First-principles data

Task: estimate the r²SCAN result for h-ScN.
Answer: unit cell volume 54.03 Å³ and number of formula units Z 2